Crystal & Method & Remark & Result \\
\hline
NbFeSb(110) (F-43m) deposited on ZrO$_{2}$(110) (Fm-3m) & r²SCAN+rVV10 & - & work of separation 1.78 J/m²; shortest distance across 1.96 Å; interface dipole 1.34 eV \\
Mo$_{5}$Si$_{3}$(110) (I4/mcm) deposited on TeO$_{2}$(110) (P4$_{1}$2$_{1}$2) & r²SCAN+rVV10 & this method failed a lab check: work of separation & work of separation 2.77 J/m² \\
I4/mmm BaO2(001) on F-43m AlAs(100) & r²SCAN+rVV10 & - & work of separation 1.03 J/m²; shortest distance across 1.67 Å; interface dipole -0.79 eV \\
Fe(110) (Im-3m) deposited on GaPO$_{4}$(10-10) (P3$_{1}$21) & r²SCAN+rVV10 & this method failed a lab check: work of separation & work of separation 1.35 J/m² \\
film of Pb(111) on litharge-structured SnO(001) & r²SCAN+rVV10 & this method failed a lab check: a work of adhesion's change between two substrates & work of separation 0.35 J/m²; work of adhesion (at most twice the metal's surface energy) 0.35 J/m²; contact angle 105 degrees \\
Sr$_{2}$Nb$_{2}$O$_{7}$(010) (Cmc2$_{1}$) deposited on KNbO$_{3}$(010) (Amm2) & r²SCAN+rVV10 & - & work of separation 0.874 J/m²; shortest distance across 2.45 Å; interface dipole -0.0122 eV \\
Ir(111) (Fm-3m) deposited on InSe(0001) (P-6m2) & r²SCAN+rVV10 & this method failed a lab check: work of separation & work of separation 0.85 J/m² \\
Pm-3m NbIr3(100) on I4/mmm Ba2SnO4(001) & r²SCAN+rVV10 & this method failed a lab check: work of separation & work of separation 1.32 J/m² \\